Computed values

When WMgCa₂N₄ (Pmn2₁) is calculated with DFT-r2SCAN (remark: signs depend on the cell's orientation), the r33 is 1.20 pm/V, the r13 is -0.86 pm/V, the r23 is -0.82 pm/V, the r51 is -0.61 pm/V and the r42 is -0.41 pm/V.

We ran DFT-r2SCAN on lanthanum diphosphide (LaP₂) (Cc) (remark: signs depend on the cell's orientation) and found that its r11 is 2.55 pm/V, its r33 is -1.74 pm/V, its r42 is 1.20 pm/V, its r62 is 1.00 pm/V, its r23 is 0.97 pm/V and its r21 is 0.79 pm/V.

When GaAlSe3 (Cc) is calculated with r²SCAN and r²SCAN+rVV10 (remark: signs depend on the cell's orientation), the r13 is -1.58 pm/V, the r51 is -1.47 pm/V, the r31 is -0.48 pm/V and the r53 is -0.19 pm/V.

We ran r²SCAN and r²SCAN+rVV10 on CaSr₂P₂ (Cmc2₁) (remark: signs depend on the cell's orientation) and found that its r23 is 2.20 pm/V, its r13 is 1.38 pm/V, its r42 is 1.19 pm/V, its r33 is -1.18 pm/V and its r51 is 0.64 pm/V.

We ran DFT-r2SCAN on IrVGe (F-43m) (remark: signs depend on the cell's orientation) and found that its r41 is -1.34 pm/V.

We ran DFT-r2SCAN on ZrOS (P213) (remark: signs depend on the cell's orientation) and found that its r41 is -2.96 pm/V.

We ran DFT-r2SCAN on V₂Bi₄O₁₁ (Cm) (remark: signs depend on the cell's orientation) and found that its r53 is 1.15 pm/V, its r13 is 1.09 pm/V, its r31 is -0.72 pm/V and its r21 is -0.03 pm/V.

When GeAsP (P2₁) is calculated with r²SCAN and r²SCAN+rVV10 (remark: signs depend on the cell's orientation), the r43 is -0.28 pm/V and the r22 is 0.03 pm/V.